Calculated properties

| compound | space group | method | result |
|---|---|---|---|
| hexagonal GaNi6Si2 | P-62m, hexagonal | PW91 | unit cell volume (Z = 1) 102.8 Å³ |
| orthorhombic SnPt5Pd2 | Pbam, orthorhombic | r2SCAN | cell volume 250.4 Å³; number of formula units Z 2 |
| hexagonal Au3La5 | P63/mcm, hexagonal | r2SCAN | conventional cell volume 482.4 Å³; number of formula units Z 2; volume per atom 30.15 Å³ |
| tetragonal CuRh2ScB | P4/mmm, tetragonal | HSE06 | volume of the conventional unit cell (Z = 1) 66.94 Å³ |
| ZnGePSb | I212121 | SevenNet-l3i5 (machine-learned potential) | volume of the conventional unit cell 391.9 Å³; number of formula units Z 4 |
| tetragonal Sn2PdTl2Cs2Te9 | P42/mcm, tetragonal | r2SCAN+rVV10 | unit cell volume (32 atoms) 1126 Å³ |
| NaCl-type LaTe | - | SevenNet-0 (machine-learned potential) | unit cell volume (8 atoms) 273.3 Å³ |
| Bi2InS4Cl | C2/m | r2SCAN | unit-cell volume (Z = 2) 387.5 Å³ |
| rhombohedral Zr4SiN5 | R-3m, rhombohedral | rMS-RPBEl | unit cell volume (hexagonal axes, 30 atoms) 339.1 Å³ |
| rhombohedral TiPbO3 | R3m, rhombohedral | PBEsol | cell volume (hexagonal axes) 187.4 Å³; number of formula units Z 3 |
| trigonal W2InCsO8 | P-3m1, trigonal | r2SCAN | cell volume V 244.7 Å³; number of formula units Z 1; volume per atom 20.39 Å³ |
| ilmenite-type MgGeO3 | R-3 | r2SCAN+rVV10 | unit cell volume (hexagonal axes, Z = 6) 288.9 Å³ |
| cubic ThTe | Fm-3m, cubic | r2SCAN | volume of the unit cell (8 atoms) 252.4 Å³ |
| orthorhombic PtBa2H6 | Cmce, orthorhombic | PET-MAD-S 1.6 (machine-learned potential) | conventional cell volume (Z = 4) 516.7 Å³; volume per atom 14.35 Å³ |
| rhombohedral HfPbO3 | R3c, rhombohedral | SevenNet-0 (machine-learned potential) | volume of the unit cell (hexagonal axes, Z = 6) 432.0 Å³ |
| Ge3Si3N8 | C2 | PBE | unit-cell volume 300.4 Å³; number of formula units Z 2 |
| trigonal Al2Ga2NP3 | P3m1, trigonal | PBEsol | cell volume V (Z = 1) 141.4 Å³; volume per atom 17.67 Å³ |
| monoclinic AlGaAgLiO4 | Pc, monoclinic | HSE06 | unit cell volume (16 atoms) 191.7 Å³ |
| Pd4Au4Ag | I4/mmm | PBEsol | conventional cell volume (Z = 2) 284.5 Å³ |
| trigonal Al2V3Ti3C4 | P-3m1, trigonal | r2SCAN | volume of the conventional unit cell (12 atoms) 140.2 Å³ |
| Sn2Ge4Te7 | R-3m | r2SCAN+rVV10 | unit-cell volume (hexagonal axes) 1122 Å³; number of atoms in the cell 39; volume per atom 28.78 Å³ |
| double perovskite Ba2ScTaO6 | Fm-3m | r2SCAN | cell volume V (40 atoms) 561.1 Å³ |
| orthorhombic LuLa3Se6 | Pnnm, orthorhombic | r2SCANh | cell volume 1096 Å³; number of atoms in the cell 40; volume per atom 27.39 Å³ |
| cubic Al4TaSc | F-43m, cubic | BEEF-vdW | conventional cell volume (24 atoms) 401.1 Å³ |
| tetragonal NaK3O2 | P-4m2, tetragonal | SevenNet-0 (machine-learned potential) | unit-cell volume 123.8 Å³; number of formula units Z 1 |
| KFe2O4 | P-1 | r2SCAN+U+rVV10 | unit cell volume 190.1 Å³; number of formula units Z 2; volume per atom 13.58 Å³ |
| orthorhombic Mo2WVSi8 | Pmmm, orthorhombic | r2SCAN | unit cell volume (Z = 1) 158.1 Å³; volume per atom 13.18 Å³ |
| orthorhombic VMnAgO4 | Pnma, orthorhombic | r2SCAN+U+rVV10 | cell volume V 345.2 Å³; number of atoms in the cell 28; volume per atom 12.33 Å³ |
| orthorhombic AlSc4Y3N8 | Pmmm, orthorhombic | PET-OMat-S (machine-learned potential) | volume of the unit cell 199.3 Å³; number of formula units Z 1 |
| hexagonal Rh6TaW | P-6m2, hexagonal | r2SCAN | conventional cell volume 113.8 Å³; number of formula units Z 1 |
| SrBaNI | P-3m1 | PET-MAD-S 1.6 (machine-learned potential) | volume of the conventional unit cell 234.0 Å³; number of atoms in the cell 8 |
| orthorhombic SnCd2O4 | Pbam, orthorhombic | PBEsol | cell volume 177.0 Å³; number of formula units Z 2 |